Calculated properties

According to HSE06 hybrid DFT, a native molybdenum interstitial in 2H-molybdenum diselenide (remark: The perfect crystal gains by a distortion that a defect or a carrier set off in another calculation, so it is probably unstable at 0 K, and these numbers are for the undistorted form) has a (3+/2+) level relative to the valence band maximum of 0.12 eV, a (3+/2+) level's depth below the conduction band minimum of 1.36 eV, a (2+/1+) level relative to the valence band maximum of 0.94 eV, a (2+/1+) level's depth below the conduction band minimum of 0.54 eV, a (1+/0) level relative to the valence band maximum of 1.30 eV and a (1+/0) level's depth below the conduction band minimum of 0.18 eV.